Simulation summary

monoclinic YCuSTe (010) in P2₁/c, d_slab = 3.7 Å
functional: r²SCAN
surface ionization energy: 4.46 eV

tetragonal Ca₂SbH in P4/nmm
functional: r²SCAN
volume per atom: 22.8 A^3/atom

orthorhombic Cd₂SnO₄
functional: r²SCAN
E_f: -1.55 eV per atom

tetragonal Cu₄Au₃Al in P4/mmm
functional: r²SCAN
shortest Cu–Cu distance: 2.54 angstrom
first-neighbor distance r(Cu–Al): 2.56 angstrom
first-neighbor distance r(Cu–Au): 2.66 angstrom

trigonal Cs₃NaNp₂O₉ in P3̄m1
functional: r²SCAN
hull distance: 85 meV per atom
crystal binding energy relative to isolated atoms: 4.93 eV per atom
density: 6.52 g/cm3
formation enthalpy with spin-orbit coupling: -2.477 eV per atom

monoclinic CuTaNbTe₄ in Pm
functional: r²SCAN
remark: metallic, and in good metals electrons carry most of the heat
K/G: 1.89
speed of longitudinal sound waves: 3.62 km s⁻¹
transverse wave speed c_T: 2.02 km s⁻¹
average sound speed v_avg: 2.24 km s⁻¹
θ_Debye: 229 K
minimum lattice thermal conductivity κ_min: 0.50 W m⁻¹ K⁻¹

hexagonal Au₃Ag in P6̄m2
functional: HSE
volume per atom: 17.6 A^3/atom

rhombohedral Tl₂GeTe₃O₁₂ in R3̄m
functional: r²SCAN
2p orbital population per O atom (occupied states): 5.0
normalized first moment of the occupied O 2p projected density of states about the VBM: -2.54 eV

rhombohedral GaAl₄P₂As₃ in R3m, sheared by +3.6% between the [112̄0] and [0001] axes
functional: HSE
theoretical band-gap energy: 1.85 eV

Cu3Au-type ZrIr₃
functional: r²SCAN
vibrational free energy at 50 K: 28 meV per atom
vibrational free energy at 100 K: 24 meV per atom
vibrational free energy at 200 K: 5 meV per atom
vibrational free energy at 298 K: -26 meV per atom
vibrational free energy at 600 K: -164 meV per atom
vibrational free energy at 1000 K: -406 meV per atom

orthorhombic Sr₃AlAs₃ in Cmce, neutral Sr vacancy (V_Sr), 8f site at (0, 0.17, 0.15), Sr-rich conditions
functional: r²SCAN+rVV10
formation energy E_f: 4.78 eV

orthorhombic Pr₂SeS₂ in Pnma
functional: HSE06+D3
density: 5.86 g/cm3
energy relative to competing phases: -11 meV per atom

double perovskite Ca₂MnWO₆
functional: r²SCAN+U and HSE06
electronic part of the relative permittivity (ε_el): 4.39
ε_ionic: 20.8
optical refractive index: 2.09
n_max − n_min: 0.030
reflectivity below the band gap: 0.125
electronic polarizability α_e: 15.2 Å³ per formula unit

C36H44 in P-1
functional: r²SCAN+rVV10
dE_g/dP: -112 meV/GPa
theoretical derivative of the band gap with respect to ln V: 1.50 eV
theoretical slope of the minimum direct gap vs. ln(V/V_0): 0.92 eV
B: 13.4 GPa

orthorhombic RbNa₂CuO₂ in Pnnm
functional: r²SCAN
lowest Γ-point phonon frequency excluding acoustic modes (imaginary reported as negative): 45.04 cm^-1

Fm-3m Al(110) on F-43m CuI(110)
functional: r²SCAN+rVV10 with HSE06 band edges
remark: this method failed a lab check: a barrier's change between two metals on one substrate
Schottky barrier to the conduction band: 1.86 eV
Schottky barrier to the valence band: 0.695 eV

2H-NbS₂
functional: rSCAN
theoretical band-gap energy: 0.00 eV
lab value: band gap 0 eV (2H, a metal, no gap)

Ta3WCo2 in Fmm2, +1.5% biaxial strain in the (001) plane
functional: EAM (force field)
lowest Γ-point phonon frequency excluding acoustic modes (imaginary reported as negative): 76.49 cm^-1

LiCdZn2F8 in C2/m
functional: r²SCAN
ρλ product along the least favorable axis: 204 ×10⁻¹⁶ Ω m²
current spin polarisation P: -100 %

monoclinic Cu₆Zn₃Sn₃Se₄S₈ in Cm, P interstitial (Pᵢ)
functional: a hydrogen-like model (on r²SCAN's band mass)
remark: a hydrogen-like estimate
acceptor ionization energy ΔE_A from the valence band edge: 0.05 eV
deepest defect level measured from the nearest band edge: 0.05 eV

K5CuSb2 in R-3m, electrons
functional: r²SCAN + spin-orbit coupling
(PF/τ)_max (300 K): 11 ×10¹⁰ W/(m K² s)
(PF/τ)_max (600 K): 32 ×10¹⁰ W/(m K² s)
(PF/τ)_max (900 K): 47 ×10¹⁰ W/(m K² s)

orthorhombic Au₂GaSn₂ in Cmc2₁
functional: HSE12s
theoretical band-gap energy: 0.00 eV

monoclinic CaCuGeO₄·H₂O in P2₁/c
functional: r²SCAN+U
principal EFG component V_zz at the Ca site: 1.51 ×10²¹ V/m²
EFG asymmetry parameter η at the Ca site: 0.46
size of the Ca NMR quadrupolar coupling C_Q: 1.49 MHz
maximum calcium nuclear quadrupole resonance (NQR) frequency: 0.312 MHz
principal EFG component V_zz at the Ge site: 4.61 ×10²¹ V/m²
EFG asymmetry parameter η at the Ge site: 0.69

monoclinic La₂Al₂Ge₃ in C2/m
functional: r²SCAN
volume per atom: 23.9 A^3/atom

trigonal Sc₄Al₂O₉ in P3̄c1
functional: HSE
theoretical band-gap energy: 6.20 eV

tetragonal Ba₂Ag₂TeSeF₂ in P4mm
functional: r²SCAN
K/G: 2.30
speed of longitudinal sound waves: 3.48 km s⁻¹
transverse wave speed c_T: 1.83 km s⁻¹
average sound speed v_avg: 2.04 km s⁻¹
θ_Debye: 212 K
minimum lattice thermal conductivity κ_min: 0.48 W m⁻¹ K⁻¹

LiAlSi5 in Cmc21
functional: r²SCAN
volume per atom: 20.0 A^3/atom

monoclinic KLi₈CuCo₅Si₅O₂₀ in Cc
functional: r²SCAN+U
shear modulus: 39 GPa
Young's modulus E: 100 GPa

rhombohedral Zr₃Ge₂SiN₈ in R3m
functional: r²SCAN
volume per atom: 11.7 A^3/atom

MoB3 in R-3m, (10-14) surface
functional: GGA-PBEsol
surface energy σ: 3.41 J m-2

tetragonal Ru₂NiCuAl₄ (100) in I4mm, d_slab = 10.0 Å
functional: GGA-PBEsol
work function φ: 4.93 eV

rhombohedral Pt₄Au in R3̄m
functional: GGA-PBEsol
DOS within ~0.2 eV of E_F: 1.451 states/eV per atom